First-principles data

1. tetragonal stannic sulfide (I4/mcm, no. 140): r2SCAN0 volume of the conventional unit cell (12 atoms) 268.7 Å³